Calculated properties

- NbP (niobium monophosphide) (P-6m2, #187): PET-MAD-S 1.6 (machine-learned potential) unit cell volume (2 atoms) 31.94 Å³
- alpha-dicobalt silicide: RPBE unit cell volume (Z = 4) 130.7 Å³, volume per atom 10.89 Å³
- Cu3InPd2 (P-62m, #189): DFT (LDA) unit cell volume 81.44 Å³, number of atoms in the cell 6, volume per atom 13.57 Å³
- BBe2LiS4 (I-4, #82): DFT-r2SCAN unit cell volume (Z = 2) 232.0 Å³, volume per atom 14.50 Å³
- Pb2SSe (Pmm2, #25): WC (remark: doubtful) unit cell volume 110.6 Å³, number of formula units Z 1, volume per atom 27.64 Å³
- PdAg (Fd-3m): DFT-HSE06 unit cell volume (Z = 16) 516.5 Å³, volume per atom 16.14 Å³
- Ba2Bi3O2Sr5 (I4/mmm, #139): r2SCAN+rVV10 unit cell volume 748.6 Å³, number of formula units Z 2, volume per atom 31.19 Å³
- Cu3Hg4 (I4/mmm, #139): optB88-vdW (remark: doubtful: it relaxed to a cell whose proportions differ from the given one's by over 8%) unit cell volume (Z = 2) 236.7 Å³, volume per atom 16.91 Å³
- BiHf2Sb2Sn (Cm, #8): BEEF-vdW unit cell volume 603.1 Å³, number of atoms in the cell 24, volume per atom 25.13 Å³
- Nb2PtTa2 (Cm, #8): DFT-HSE06 unit cell volume (Z = 2) 173.0 Å³, volume per atom 17.30 Å³
- Fe2NiTe3 (R-3c, #167): SevenNet-0 (machine-learned potential) unit cell volume (hexagonal axes) 654.1 Å³, number of atoms in the cell 36
- CuORb (I4/mmm, #139): PBE+D3(BJ) unit cell volume 521.7 Å³, number of atoms in the cell 24
- Cu5Pt (P-3m1, #164): MEAM (force field) unit cell volume 75.67 Å³, number of atoms in the cell 6, volume per atom 12.61 Å³
- AgBa4Li3Pd4Zn4 (R3m, #160): DFT-HSE06 unit cell volume (hexagonal axes) 1209 Å³, number of atoms in the cell 48
- RuSi2 (I4/mmm): DFT-PBEsol unit cell volume 78.02 Å³, number of atoms in the cell 6, volume per atom 13.00 Å³
- Ge3Si5 (Pmm2, #25): GFN1-xTB (tight binding) unit cell volume 182.5 Å³, number of formula units Z 1
- PtRh2 (Cmcm, #63): DFT-r2SCAN unit cell volume 171.7 Å³, number of atoms in the cell 12, volume per atom 14.31 Å³
- Sr3Ru2O7 (I4/mmm): DFT-PBEsol unit cell volume 309.1 Å³, number of atoms in the cell 24, volume per atom 12.88 Å³
- HfMg4O8Ti (P-1, #2): MACE-MPA-0 (machine-learned potential) unit cell volume 176.6 Å³, number of formula units Z 1, volume per atom 12.62 Å³
- TlPbI3 (thallium lead triiodide) (Cmcm, #63): PBE+D3 (remark: D3 may have made this false) unit cell volume 846.0 Å³, number of formula units Z 4
- Mn3Pd (Pm-3m): optB86b-vdW unit cell volume 46.51 Å³, number of formula units Z 1, volume per atom 11.63 Å³
- Ba2S9Sr6Yb (P-31m, #162): r2SCAN+rVV10 unit cell volume 499.7 Å³, number of atoms in the cell 18
- AuCu2NiSn8 (I4/mmm, #139): r2SCAN+rVV10 unit cell volume 531.4 Å³, number of formula units Z 2
- famatinite-type In3GaAs4 (I-42m): DFT-r2SCAN unit cell volume 431.0 Å³, number of formula units Z 2, volume per atom 26.94 Å³
- CHf4N3 (Cmmm, #65): SevenNet-0 (machine-learned potential) unit cell volume 190.2 Å³, number of formula units Z 2, volume per atom 11.88 Å³
- KLaCoO3 (P4/mmm): r2SCAN+U unit cell volume (12 atoms) 176.3 Å³
- As2KNbO8 (P2_1/c, #14): DFT-r2SCAN unit cell volume 782.4 Å³, number of formula units Z 4, volume per atom 16.30 Å³
- AlGa7S8 (P3m1, #156): r2SCAN+D3(BJ) unit cell volume 344.8 Å³, number of formula units Z 1, volume per atom 21.55 Å³
- Na4MoSe5 (P-1): DFT-r2SCAN unit cell volume (20 atoms) 481.8 Å³
- C3Ta2Zr (P-3m1, #164): LAK unit cell volume (6 atoms) 71.55 Å³
- Al2O6ScY (R32, #155): RPBE unit cell volume (hexagonal axes) 308.7 Å³, number of atoms in the cell 30
- Cs2MgSnSe2S2 (P-421m): r2SCAN+rVV10 unit cell volume (Z = 2) 494.2 Å³, volume per atom 30.89 Å³